Calculated properties

crystal & symmetry & case & theory & result \\
\hline
Ba₃Mg₄Cd₂As₆ & P31m & temperature: 300, bands: hse06, carriers: electrons, doping: 19 & perturbation theory (r2SCAN) & clamped-ion permittivity ε∞ used for AMSET transport calculations 8.8 \\
Mg₂MnWO₆ & R3 & - & r2SCAN+U & crystal density 5.86 g/cc; formation energy with respect to competing phases 17 meV atom⁻¹ \\